First-principles data

At the MACE-MPA-0 (machine-learned potential) level, cubic ZrPdAuIn (F-43m, cubic) shows a cell volume V of 303.7 Å³ and a number of formula units Z of 4.

According to optB88-vdW, monoclinic CdHfNbC (P2/m, monoclinic) has a conventional cell volume (Z = 2) of 134.4 Å³ and a volume per atom of 16.79 Å³.

According to r2SCAN+rVV10, Na2Al2Te3S (C2) has a volume of the conventional unit cell of 476.2 Å³ and a number of formula units Z of 2.

According to vdW-DF2, AuScBrI3 (P1) has a unit cell volume of 264.7 Å³ and a number of formula units Z of 1.